DFT results

We ran SevenNet-l3i5 (machine-learned potential) on MoIr (P-3m1, No. 164) and found that its unit-cell volume (Z = 4) is 123.3 Å³ and its volume per atom is 15.41 Å³.
We ran DFT (PBE) on NiFe (P4/mmm, No. 123) and found that its unit-cell volume (6 atoms) is 68.33 Å³ and its volume per atom is 11.39 Å³.
We ran r²SCAN+U on LaMnF6 (Cmcm, No. 63) and found that its unit-cell volume is 452.2 Å³, its number of atoms in the cell is 32 and its volume per atom is 14.13 Å³.
We ran rev-vdW-DF2 on GaB2N3 (Cmcm, No. 63) and found that its unit-cell volume (Z = 4) is 240.3 Å³.
When CdHgZnS3 (P3m1) is calculated with PBE+D3(BJ), the unit-cell volume (6 atoms) is 143.0 Å³.
When MoSi2-type Zr2Pd is calculated with r²SCAN+rVV10, the unit-cell volume is 118.9 Å³, the number of formula units Z is 2 and the volume per atom is 19.81 Å³.
We ran PET-OMAD-S (machine-learned potential) on Y2Si3Ge (C222_1, No. 20) and found that its unit-cell volume is 464.1 Å³ and its number of formula units Z is 4.
We ran DFT (r2SCAN) on Ru4Ir3 (P6_3/m, No. 176) and found that its unit-cell volume is 193.1 Å³ and its number of formula units Z is 2.